Simulation summary

Task: estimate the r²SCAN result for PdAg [P-6m2].
Answer: conventional cell volume (Z = 1) 32.06 Å³ and volume per atom 16.03 Å³

Task: estimate the PET-OMAD-S+D3(BJ) (machine-learned potential) result for the zirconium tin sulfide ZrSnS4 [P2/m, no. 10].
Answer: conventional cell volume (6 atoms) 125.5 Å³

Task: estimate the GGA-PBEsol result for the iron indium boride Fe2InB2 [Cmmm, no. 65] (remark: not the ground state).
Answer: conventional cell volume (10 atoms) 101.2 Å³

Task: estimate the r2SCAN+rVV10 result for Y4Bi2AsTe [P2/m, no. 10].
Answer: conventional cell volume (Z = 1) 230.6 Å³

Task: estimate the PET-MAD-S 1.6 (machine-learned potential) result for Y4SeS3 [Cmmm].
Answer: conventional cell volume 349.6 Å³, number of formula units Z 2 and volume per atom 21.85 Å³

Q: What does PET-OMat-S (machine-learned potential) give for HfCoV2Ge2 [I4mm]?
A: The conventional cell volume (12 atoms) is 183.1 Å³.

Q: What does r²SCAN give for Li2CdNpF8 [I-4]?
A: The conventional cell volume is 292.8 Å³, the number of atoms in the cell is 24 and the volume per atom is 12.20 Å³.

Q: What does r2SCAN-L give for the Pt-In compound PtIn4 [Pm-3m, no. 221]?
A: The conventional cell volume (Z = 1) is 142.4 Å³ and the volume per atom is 28.48 Å³.

Q: What does r²SCAN give for the V-Sn compound VSn4 [Cmmm, no. 65]?
A: The conventional cell volume (Z = 2) is 248.1 Å³.

Q: What does MACE-MPA-0 (machine-learned potential) give for Sr2SbNbO6 [Pmm2, no. 25]?
A: The conventional cell volume is 178.2 Å³ and the number of formula units Z is 1.

Q: What does r²SCAN give for SrYS2 [R-3m]?
A: The conventional cell volume (hexagonal axes) is 574.1 Å³ and the number of formula units Z is 6.

Q: What does LDA give for KCO3 [R-3c, no. 167]?
A: The conventional cell volume (hexagonal axes) is 466.1 Å³ and the number of atoms in the cell is 30.